Within r²SCAN, a F_O-Sc_Hf pair in monoclinic HfO2 is found to have an E_bind (positive = bound) for F_O^{+1} + Sc_Hf^{-1} → (F_O-Sc_Hf)^{0} of 0.52 eV.
An In_Ga-N_i pair in wurtzite GaN was studied in HSE06, where its E_bind (positive = bound) for Fermi energy at the valence band edge equals -0.18 eV, its E_bind (positive = bound) for Fermi energy at mid-gap equals -0.24 eV and its E_bind (positive = bound) for neutral defects equals -0.22 eV.
Within PBE0, a C_N-Mg_Si pair in β-Si3N4 [No. 176] (remark: C_N–Mg_Si can rearrange into a lower defect) is found to have an E_bind (positive = bound) for C_N^{+1} + Mg_Si^{0} → (C_N-Mg_Si)^{+1} of 1.15 eV, an E_bind (positive = bound) for C_N^{+1} + Mg_Si^{-1} → (C_N-Mg_Si)^{0} of 1.06 eV, an E_bind (positive = bound) for C_N^{0} + Mg_Si^{-1} → (C_N-Mg_Si)^{-1} of 0.59 eV, an E_bind (positive = bound) for C_N^{0} + Mg_Si^{-2} → (C_N-Mg_Si)^{-2} of -0.72 eV and an E_bind (positive = bound) for C_N^{-1} + Mg_Si^{-2} → (C_N-Mg_Si)^{-3} of -2.06 eV.
A Ga_Si-N_O pair in alpha-quartz SiO2 [No. 154] was studied in PBE0, where its E_bind (positive = bound) for Ga_Si^{0} + N_O^{+1} → (Ga_Si-N_O)^{+1} equals 2.24 eV, its E_bind (positive = bound) for Ga_Si^{0} + N_O^{0} → (Ga_Si-N_O)^{0} equals 1.71 eV, its E_bind (positive = bound) for Ga_Si^{-1} + N_O^{0} → (Ga_Si-N_O)^{-1} equals 0.14 eV and its E_bind (positive = bound) for Ga_Si^{-1} + N_O^{-1} → (Ga_Si-N_O)^{-2} equals -1.56 eV.
A B_Ga-Si_As pair in zincblende GaAs was studied in HSE06 (remark: B_Ga–Si_As(-1) can rearrange into a lower defect), where its E_bind (positive = bound) for B_Ga^{0} + Si_As^{-1} → (B_Ga-Si_As)^{-1} equals 0.28 eV.
An Al_Ge-Bi_Ge pair in alpha-Ge was studied in r²SCAN, where its E_bind (positive = bound) for Al_Ge^{-1} + Bi_Ge^{+1} → (Al_Ge-Bi_Ge)^{0} equals 0.38 eV.
F on O's site next to Mg on Zn's site in wurtzite ZnO [P63mc] was studied in PBE0, where its E_bind (positive = bound) for F_O^{+1} + Mg_Zn^{0} → (F_O-Mg_Zn)^{+1} equals 0.06 eV.
A Ga_Al-Sc_Al pair in w-AlN was studied in PBE0, where its E_bind (positive = bound) for Ga_Al^{0} + Sc_Al^{0} → (Ga_Al-Sc_Al)^{0} equals -0.01 eV.